AlPa2C2 [I4/mmm] by PBEsol => total magnetic moment per formula unit 0.00 μB
AlCoRuMn [F-43m] by LDA (remark: other calculations of this phase find no net moment) => total magnetic moment per formula unit 3.02 μB
Ba2Na5Te2 [P4/nmm] by r2SCAN => total magnetic moment per formula unit 0.00 μB
BiCoMgK3O6 [C2] by LDA (remark: another spin order may be lower) => net magnetisation per formula unit 3.00 μ_B